Calculations on LaAc₃Fe₄O₁₂ in Pm (transition: Néel) with r2SCAN disordered spins yield a Néel temperature in the mean-field approximation from disordered local moments of 1139 K. Calculations on LiFeAs in Pnma (transition: Néel) with PBE disordered spins, mean field yield a Néel temperature in the mean-field approximation from disordered local moments of 566 K.